First-principles data

RhPdAl4 [C2/m] | r2SCAN | cell volume V (12 atoms) 171.8 Å³ | volume per atom 14.32 Å³